DFT results

Calculations on Cu2BeGeTe4 (I-4) with r²SCAN+rVV10 yield a vib. entropy (50 K) of 43.2 J/(mol K), a vib. entropy (100 K) of 113.6 J/(mol K), a vib. entropy (200 K) of 220.0 J/(mol K), a vib. entropy (298 K) of 291.2 J/(mol K), a vib. entropy (600 K) of 425.6 J/(mol K) and a vib. entropy (1000 K) of 526.4 J/(mol K).
With r²SCAN+rVV10, we obtain for barium bismuth indium selenide (Ba₂BiInSe₅) (#36) a vib. entropy (50 K) of 70.2 J/(mol K), a vib. entropy (100 K) of 172.8 J/(mol K), a vib. entropy (200 K) of 310.5 J/(mol K), a vib. entropy (298 K) of 396.0 J/(mol K), a vib. entropy (600 K) of 550.8 J/(mol K) and a vib. entropy (1000 K) of 665.1 J/(mol K).
With r2SCAN, we obtain for Zr3Te (I-4) a vib. entropy (50 K) of 14.8 J/(mol K), a vib. entropy (100 K) of 50.8 J/(mol K), a vib. entropy (200 K) of 107.6 J/(mol K), a vib. entropy (298 K) of 144.8 J/(mol K), a vib. entropy (600 K) of 212.8 J/(mol K) and a vib. entropy (1000 K) of 263.6 J/(mol K).
With r²SCAN+U, we obtain for copper iron vanadium oxide (CuFeV₄O₁₂) (#5) a vib. entropy (50 K) of 34 J/(mol K), a vib. entropy (100 K) of 106 J/(mol K), a vib. entropy (200 K) of 254 J/(mol K), a vib. entropy (298 K) of 374 J/(mol K), a vib. entropy (600 K) of 635 J/(mol K) and a vib. entropy (1000 K) of 851 J/(mol K).
Calculations on LaUO₂Cl₂ (#99) with r²SCAN+U yield a vib. entropy (50 K) of 18.6 J/(mol K), a vib. entropy (100 K) of 59.4 J/(mol K), a vib. entropy (200 K) of 130.2 J/(mol K), a vib. entropy (298 K) of 181.2 J/(mol K), a vib. entropy (600 K) of 279.6 J/(mol K) and a vib. entropy (1000 K) of 354.6 J/(mol K).
Calculations on Sr₃TeO₆ (#14) with r2SCAN yield a vib. entropy (50 K) of 20 J/(mol K), a vib. entropy (100 K) of 68 J/(mol K), a vib. entropy (200 K) of 160 J/(mol K), a vib. entropy (298 K) of 234 J/(mol K), a vib. entropy (600 K) of 388 J/(mol K) and a vib. entropy (1000 K) of 510 J/(mol K).
Calculations on BaIrSbO₆ (#149) with r2SCAN yield a vib. entropy (50 K) of 21.6 J/(mol K), a vib. entropy (100 K) of 60.3 J/(mol K), a vib. entropy (200 K) of 134.1 J/(mol K), a vib. entropy (298 K) of 195.3 J/(mol K), a vib. entropy (600 K) of 330.3 J/(mol K) and a vib. entropy (1000 K) of 439.2 J/(mol K).
With r2SCAN, we obtain for praseodymium iridium germanide (PrIr₂Ge₂) (#129) a vib. entropy (50 K) of 23.0 J/(mol K), a vib. entropy (100 K) of 68.5 J/(mol K), a vib. entropy (200 K) of 139.0 J/(mol K), a vib. entropy (298 K) of 185.5 J/(mol K), a vib. entropy (600 K) of 270.5 J/(mol K) and a vib. entropy (1000 K) of 333.5 J/(mol K).
With r²SCAN+U, we obtain for MnPtAsO₆ (#15) a vib. entropy (50 K) of 6.3 J/(mol K), a vib. entropy (100 K) of 27.9 J/(mol K), a vib. entropy (200 K) of 85.5 J/(mol K), a vib. entropy (298 K) of 141.3 J/(mol K), a vib. entropy (600 K) of 270.9 J/(mol K) and a vib. entropy (1000 K) of 378.9 J/(mol K).
With r2SCAN, we obtain for Ba₆O₅F (#12) a vib. entropy (50 K) of 52 J/(mol K), a vib. entropy (100 K) of 154 J/(mol K), a vib. entropy (200 K) of 317 J/(mol K), a vib. entropy (298 K) of 426 J/(mol K), a vib. entropy (600 K) of 629 J/(mol K) and a vib. entropy (1000 K) of 780 J/(mol K).
With r2SCAN, we obtain for lithium tantalum niobium oxide (Li₄TaNb₃O₁₂) (#146) a vib. entropy (50 K) of 14 J/(mol K), a vib. entropy (100 K) of 66 J/(mol K), a vib. entropy (200 K) of 214 J/(mol K), a vib. entropy (298 K) of 350 J/(mol K), a vib. entropy (600 K) of 646 J/(mol K) and a vib. entropy (1000 K) of 888 J/(mol K).
Calculations on cesium cobalt chloride (Cs₂CoCl₄) (#62) with r²SCAN+U+rVV10 yield a vib. entropy (50 K) of 72.8 J/(mol K), a vib. entropy (100 K) of 151.9 J/(mol K), a vib. entropy (200 K) of 254.1 J/(mol K), a vib. entropy (298 K) of 319.9 J/(mol K), a vib. entropy (600 K) of 438.9 J/(mol K) and a vib. entropy (1000 K) of 527.1 J/(mol K).
Calculations on Cu₂Al₂Te₃Se (#5) with r²SCAN+rVV10 yield a vib. entropy (50 K) of 42.4 J/(mol K), a vib. entropy (100 K) of 111.2 J/(mol K), a vib. entropy (200 K) of 216.8 J/(mol K), a vib. entropy (298 K) of 288.8 J/(mol K), a vib. entropy (600 K) of 423.2 J/(mol K) and a vib. entropy (1000 K) of 524.0 J/(mol K).
With r2SCAN, we obtain for lanthanum silver gallium sulfide (La₂AgGaS₅) (#36) a vib. entropy (50 K) of 42.3 J/(mol K), a vib. entropy (100 K) of 113.4 J/(mol K), a vib. entropy (200 K) of 230.4 J/(mol K), a vib. entropy (298 K) of 311.4 J/(mol K), a vib. entropy (600 K) of 461.7 J/(mol K) and a vib. entropy (1000 K) of 575.1 J/(mol K).
With r2SCAN, we obtain for yttrium tungsten oxide (Y₆WO₁₂) (#148) a vib. entropy (50 K) of 21 J/(mol K), a vib. entropy (100 K) of 89 J/(mol K), a vib. entropy (200 K) of 245 J/(mol K), a vib. entropy (298 K) of 380 J/(mol K), a vib. entropy (600 K) of 671 J/(mol K) and a vib. entropy (1000 K) of 902 J/(mol K). Measurements on it find a standard entropy of 383 J/(mol K).
Calculations on potassium tin chloride (KSn₂Cl₅) (#140) with r²SCAN+rVV10 yield a vib. entropy (50 K) of 63.2 J/(mol K), a vib. entropy (100 K) of 150.4 J/(mol K), a vib. entropy (200 K) of 269.6 J/(mol K), a vib. entropy (298 K) of 344.8 J/(mol K), a vib. entropy (600 K) of 482.4 J/(mol K) and a vib. entropy (1000 K) of 583.2 J/(mol K).
Calculations on NiAs-type TiAs with r2SCAN yield a vib. entropy (50 K) of 3.2 J/(mol K), a vib. entropy (100 K) of 15.0 J/(mol K), a vib. entropy (200 K) of 39.4 J/(mol K), a vib. entropy (298 K) of 57.0 J/(mol K), a vib. entropy (600 K) of 90.4 J/(mol K) and a vib. entropy (1000 K) of 115.6 J/(mol K).
With r²SCAN+U, we obtain for chromium vanadium molybdenum oxide (CrV₂MoO₆) (#146) a vib. entropy (50 K) of 4 J/(mol K), a vib. entropy (100 K) of 25 J/(mol K), a vib. entropy (200 K) of 92 J/(mol K), a vib. entropy (298 K) of 157 J/(mol K), a vib. entropy (600 K) of 305 J/(mol K) and a vib. entropy (1000 K) of 426 J/(mol K).
With r²SCAN+rVV10, we obtain for ordered BaTe₀.₅Se₀.₅ (#166) a vib. entropy (50 K) of 17.8 J/(mol K), a vib. entropy (100 K) of 43.6 J/(mol K), a vib. entropy (200 K) of 75.6 J/(mol K), a vib. entropy (298 K) of 95.0 J/(mol K), a vib. entropy (600 K) of 129.6 J/(mol K) and a vib. entropy (1000 K) of 155.0 J/(mol K).
With r2SCAN, we obtain for Ag₃SeO₃F₃ (#146) a vib. entropy (50 K) of 62 J/(mol K), a vib. entropy (100 K) of 134 J/(mol K), a vib. entropy (200 K) of 247 J/(mol K), a vib. entropy (298 K) of 328 J/(mol K), a vib. entropy (600 K) of 488 J/(mol K) and a vib. entropy (1000 K) of 612 J/(mol K).
Calculations on Cu₃NbSe₂S₂ (#35) with r2SCAN yield a vib. entropy (50 K) of 31.2 J/(mol K), a vib. entropy (100 K) of 92.0 J/(mol K), a vib. entropy (200 K) of 192.8 J/(mol K), a vib. entropy (298 K) of 263.2 J/(mol K), a vib. entropy (600 K) of 396.8 J/(mol K) and a vib. entropy (1000 K) of 496.8 J/(mol K).
Calculations on Bi₂GeO₅ (#8) with r2SCAN yield a vib. entropy (50 K) of 32.8 J/(mol K), a vib. entropy (100 K) of 74.4 J/(mol K), a vib. entropy (200 K) of 146.4 J/(mol K), a vib. entropy (298 K) of 204.0 J/(mol K), a vib. entropy (600 K) of 325.6 J/(mol K) and a vib. entropy (1000 K) of 423.2 J/(mol K).
Calculations on Y₃Ga₅O₁₂ garnet with r2SCAN yield a vib. entropy (50 K) of 14 J/(mol K), a vib. entropy (100 K) of 74 J/(mol K), a vib. entropy (200 K) of 226 J/(mol K), a vib. entropy (298 K) of 362 J/(mol K), a vib. entropy (600 K) of 660 J/(mol K) and a vib. entropy (1000 K) of 902 J/(mol K).
Calculations on stannite Cu₂CdSnSe₄ (#121) with r2SCAN yield a vib. entropy (50 K) of 53.6 J/(mol K), a vib. entropy (100 K) of 132.0 J/(mol K), a vib. entropy (200 K) of 248.0 J/(mol K), a vib. entropy (298 K) of 322.4 J/(mol K), a vib. entropy (600 K) of 459.2 J/(mol K) and a vib. entropy (1000 K) of 560.0 J/(mol K).
Calculations on C2H8B2F6LiNO (Cmcm) with r²SCAN+rVV10 yield a vib. entropy (50 K) of 25 J/(mol K), a vib. entropy (100 K) of 76 J/(mol K), a vib. entropy (200 K) of 178 J/(mol K), a vib. entropy (298 K) of 267 J/(mol K), a vib. entropy (600 K) of 483 J/(mol K) and a vib. entropy (1000 K) of 685 J/(mol K).
With r2SCAN, we obtain for Li₁₆Ta₂ON₈ (#148) a vib. entropy (50 K) of 11 J/(mol K), a vib. entropy (100 K) of 59 J/(mol K), a vib. entropy (200 K) of 216 J/(mol K), a vib. entropy (298 K) of 381 J/(mol K), a vib. entropy (600 K) of 770 J/(mol K) and a vib. entropy (1000 K) of 1094 J/(mol K).
With r²SCAN+U+rVV10, we obtain for cobalt tantalum fluoride (CoTa₂F₁₂) (#2) a vib. entropy (50 K) of 45 J/(mol K), a vib. entropy (100 K) of 126 J/(mol K), a vib. entropy (200 K) of 273 J/(mol K), a vib. entropy (298 K) of 386 J/(mol K), a vib. entropy (600 K) of 618 J/(mol K) and a vib. entropy (1000 K) of 801 J/(mol K).
Calculations on Ni5(SeO3)4Br2 (P-1) with r²SCAN+U yield a vib. entropy (50 K) of 48 J/(mol K), a vib. entropy (100 K) of 154 J/(mol K), a vib. entropy (200 K) of 361 J/(mol K), a vib. entropy (298 K) of 524 J/(mol K), a vib. entropy (600 K) of 869 J/(mol K) and a vib. entropy (1000 K) of 1150 J/(mol K).
With r²SCAN+rVV10, we obtain for barium lanthanum gold selenide (BaLaAuSe₃) (#63) a vib. entropy (50 K) of 54.0 J/(mol K), a vib. entropy (100 K) of 124.2 J/(mol K), a vib. entropy (200 K) of 216.6 J/(mol K), a vib. entropy (298 K) of 273.6 J/(mol K), a vib. entropy (600 K) of 376.8 J/(mol K) and a vib. entropy (1000 K) of 453.0 J/(mol K).
With r2SCAN, we obtain for scandium gold silicide (ScAuSi) (#187) a vib. entropy (50 K) of 9.6 J/(mol K), a vib. entropy (100 K) of 30.9 J/(mol K), a vib. entropy (200 K) of 67.8 J/(mol K), a vib. entropy (298 K) of 94.2 J/(mol K), a vib. entropy (600 K) of 144.0 J/(mol K) and a vib. entropy (1000 K) of 181.8 J/(mol K).
Calculations on indium chromium fluoride (In₂CrF₆) (#2) with r²SCAN+U yield a vib. entropy (50 K) of 26.1 J/(mol K), a vib. entropy (100 K) of 78.3 J/(mol K), a vib. entropy (200 K) of 176.4 J/(mol K), a vib. entropy (298 K) of 250.2 J/(mol K), a vib. entropy (600 K) of 396.0 J/(mol K) and a vib. entropy (1000 K) of 508.5 J/(mol K).
Calculations on ordered Ba₀.₈Sr₀.₂Te (#166) with r²SCAN+rVV10 yield a vib. entropy (50 K) of 19.2 J/(mol K), a vib. entropy (100 K) of 45.8 J/(mol K), a vib. entropy (200 K) of 78.0 J/(mol K), a vib. entropy (298 K) of 97.4 J/(mol K), a vib. entropy (600 K) of 132.0 J/(mol K) and a vib. entropy (1000 K) of 157.6 J/(mol K).